We ran DFT-r2SCAN on Zr2Cr30P19 [P-6] and found that its E above hull is 36 meV/atom, its cohesion energy is 4.02 eV/atom, its DOS at the Fermi level is 0.48 per eV per atom, its γ<sub>bare</sub> is 57.6 mJ/(mol K²) and its calculated density is 5.91 g/cm^3.

We ran DFT-r2SCAN on Ca8CuSn2 [C2/m] and found that its E above hull is 63 meV/atom, its cohesion energy is 2.84 eV/atom, its DOS at the Fermi level is 0.48 per eV per atom, its γ<sub>bare</sub> is 12.4 mJ/(mol K²), its calculated density is 2.96 g/cm^3 and its formation enthalpy with spin-orbit coupling is -0.378 eV/atom.

We ran DFT-r2SCAN on Sr<sub>2</sub>Au<sub>5</sub>Al<sub>3</sub> [Ibam, #72] and found that its E above hull is 48 meV/atom, its cohesion energy is 3.82 eV/atom, its DOS at the Fermi level is 0.39 per eV per atom, its γ<sub>bare</sub> is 9.1 mJ/(mol K²), its calculated density is 9.55 g/cm^3 and its formation enthalpy with spin-orbit coupling is -0.690 eV/atom.

When Ba<sub>3</sub>Ag<sub>2</sub>Sn<sub>9</sub> [Immm, #71] is calculated with DFT-r2SCAN, the E above hull is 102 meV/atom, the cohesion energy is 3.31 eV/atom, the DOS at the Fermi level is 0.24 per eV per atom, the γ<sub>bare</sub> is 7.8 mJ/(mol K²), the calculated density is 6.65 g/cm^3 and the formation enthalpy with spin-orbit coupling is -0.363 eV/atom.

When SrAlGe<sub>3</sub> [I4mm, #107] is calculated with DFT-r2SCAN, the E above hull is 133 meV/atom, the cohesion energy is 3.69 eV/atom, the DOS at the Fermi level is 0.28 per eV per atom, the γ<sub>bare</sub> is 3.25 mJ/(mol K²) and the calculated density is 4.99 g/cm^3.

When Mg2AuBi [P4/mmm] is calculated with DFT-r2SCAN, the E above hull is 97 meV/atom, the cohesion energy is 2.63 eV/atom, the DOS at the Fermi level is 0.31 per eV per atom, the γ<sub>bare</sub> is 2.88 mJ/(mol K²), the calculated density is 8.56 g/cm^3 and the formation enthalpy with spin-orbit coupling is -0.333 eV/atom.

We ran r2SCAN+rVV10 on HgBiSb [P21/m] and found that its E above hull is 109 meV/atom, its cohesion energy is 1.93 eV/atom, its DOS at the Fermi level is 0.19 per eV per atom, its γ<sub>bare</sub> is 1.35 mJ/(mol K²), its calculated density is 8.71 g/cm^3 and its formation enthalpy with spin-orbit coupling is 0.126 eV/atom.

When SrAgIn<sub>11</sub> [C2/m, #12] is calculated with DFT-r2SCAN, the E above hull is 63 meV/atom, the cohesion energy is 2.50 eV/atom, the DOS at the Fermi level is 0.37 per eV per atom, the γ<sub>bare</sub> is 11.3 mJ/(mol K²) and the calculated density is 6.94 g/cm^3.

We ran DFT-r2SCAN on Y<sub>3</sub>Fe<sub>8</sub>Al [R3m, #160] and found that its E above hull is 96 meV/atom, its cohesion energy is 4.44 eV/atom, its DOS at the Fermi level is 0.65 per eV per atom, its γ<sub>bare</sub> is 18.4 mJ/(mol K²) and its calculated density is 6.46 g/cm^3.

When Rh<sub>5</sub>In<sub>3</sub> [Cmmm, #65] is calculated with DFT-r2SCAN, the E above hull is 70 meV/atom, the cohesion energy is 4.62 eV/atom, the DOS at the Fermi level is 0.66 per eV per atom, the γ<sub>bare</sub> is 12.40 mJ/(mol K²) and the calculated density is 11.26 g/cm^3.

We ran r2SCAN+rVV10 on FrNpSe3 [Pm-3m] and found that its E above hull is 62 meV/atom, its DOS at the Fermi level is 0.28 per eV per atom, its γ<sub>bare</sub> is 3.30 mJ/(mol K²), its calculated density is 6.96 g/cm^3 and its formation enthalpy with spin-orbit coupling is -1.359 eV/atom.

We ran DFT-r2SCAN on SrPdAuIn2 [P4/nmm] and found that its E above hull is 21 meV/atom, its cohesion energy is 3.48 eV/atom, its DOS at the Fermi level is 0.45 per eV per atom, its γ<sub>bare</sub> is 5.30 mJ/(mol K²), its calculated density is 8.50 g/cm^3 and its formation enthalpy with spin-orbit coupling is -0.668 eV/atom.